DFT results

Crystal & Symmetry & System & Method & Remark & Result \\
\hline
SrZn2Sb2 & P-3m1 & - & r²SCAN+SOC & The undoped crystal's own electrons and holes change the coefficient by 10 μV/K or more up to 10²⁰ per cm³ at 300 K, up to 10²⁰ at 600 K and up to 10²⁰ at 900 K, and the second set's often at heavier doping and lower temperature too. Those values, of which some even have their sign reversed, hang on the overlap, and on giving electrons and holes the same relaxation time. r2SCAN can close a real gap. HSE06 gives these bands a gap of 0.13 eV & a-axis Seebeck coefficient α$_a$ (undoped, T = 300 K) -52 uV/K; a-axis Seebeck coefficient α$_a$ (undoped, T = 600 K) -64 uV/K; a-axis Seebeck coefficient α$_a$ (undoped, T = 900 K) -70 uV/K; thermopower S (undoped, c direction, 300 K) 114 uV/K; thermopower S (undoped, c direction, 600 K) 175 uV/K; thermopower S (undoped, c direction, 900 K) 188 uV/K \\
hexagonal ZnO & #186 & diffusion of Zn-site Cd via Zn vacancies, wurtzite, q=-2 & HSE06 hybrid DFT & - & energy barrier for three-dimensional migration 1.13 eV; energy at the top of the highest solute-atom jump 0.49 eV \\